Simulation summary

| compound | space group | theory | result |
|---|---|---|---|
| In3Ga2P4Sb | R3m | r2SCAN | unit cell volume (hexagonal axes) 756.5 Å³; number of formula units Z 3 |
| Ta2CrTe6 | C2/m | r2SCAN+rVV10 | unit cell volume (18 atoms) 502.7 Å³; volume per atom 27.93 Å³ |
| GdSnN | P4/nmm, tetragonal | HSE06 | cell volume (6 atoms) 137.9 Å³ |
| CsTlIn₂Te₄ | I422, tetragonal | r2SCAN | conventional cell volume (Z = 2) 596.5 Å³ |
| Mo3TeS3 | R-3 | r2SCAN+rVV10 | cell volume (hexagonal axes, Z = 6) 822.4 Å³; volume per atom 19.58 Å³ |
| ScAlN₂ | P4/nmm, tetragonal | PET-OMat-S (machine-learned potential) | cell volume V 81.28 Å³; number of formula units Z 2; volume per atom 10.16 Å³ |
| CsLuF₄ | P6₃/mmc, hexagonal | HSE06 | unit-cell volume (12 atoms) 216.4 Å³ |
| BiSbO3 | Pnma | r2SCAN+D4 | volume of the conventional unit cell (Z = 4) 346.2 Å³ |